Computed values

NbZrN2 (P-6m2) was studied in PET-OMAD-S (machine-learned potential), where its cell volume V (Z = 1) equals 44.17 Å³ and its volume per atom equals 11.04 Å³. RaLiB3S6 (Cc) was studied in r2SCAN, where its cell volume V (Z = 4) equals 1028 Å³. Within SG4, Ca2RhLiN (P4/mmm) is found to have a cell volume V of 95.09 Å³ and a number of formula units Z of 1. Within r2SCAN, nickel digermanide (Cmce) is found to have a cell volume V (Z = 8) of 355.7 Å³ and a volume per atom of 14.82 Å³.